DFT results

* MgCN2 in I-42d: r²SCAN unit cell volume (Z = 8) 441.3 Å³
* hexagonal GeN2Sc3 in P6_3/mmc: r²SCAN+rVV10 unit cell volume 166.6 Å³, number of atoms in the cell 12
* trigonal AlN4Sc2Y in P3m1: LDA+SOC unit cell volume (Z = 1) 106.3 Å³
* FeTi in Pm-3m: GGA-PBEsol unit cell volume (Z = 1) 24.70 Å³
* orthorhombic Ba2O4Sn in Fddd: r²SCAN unit cell volume 1131 Å³, number of formula units Z 8
* orthorhombic BGa3Ta3 in Imm2: r²SCAN unit cell volume (14 atoms) 204.4 Å³
* orthorhombic PbSnTi6 in Amm2: PET-MAD-S 1.6 (machine-learned potential) unit cell volume (Z = 2) 293.4 Å³
* rhombohedral Al2MgSe4 in R-3m: PET-OMat-S+D3(BJ) (machine-learned potential) unit cell volume (hexagonal axes, 21 atoms) 499.9 Å³
* NaCl-type PY: r²SCAN unit cell volume (8 atoms) 183.5 Å³
* monoclinic Hg2S3Zn in Cc: SevenNet-0 (machine-learned potential) unit cell volume (Z = 4) 591.2 Å³, volume per atom 24.63 Å³
* trigonal P2PbSi in P3m1: rev-vdW-DF2 unit cell volume 104.8 Å³, number of formula units Z 1
* orthorhombic Br6H2Np in Pnnm: r²SCAN+rVV10 unit cell volume 504.0 Å³, number of formula units Z 2
* orthorhombic BiMoO4 in Cmcm: r²SCAN unit cell volume (24 atoms) 325.0 Å³
* rhombohedral Hg3Pb2S4Se in R3m: r²SCAN unit cell volume (hexagonal axes, 30 atoms) 908.6 Å³
* cubic O6Sr2TiZr in Fm-3m: LAK unit cell volume 533.5 Å³, number of formula units Z 4, volume per atom 13.34 Å³
* tetragonal AlCaGa2Zn in I-4m2: GGA-PBEsol unit cell volume 187.7 Å³, number of atoms in the cell 10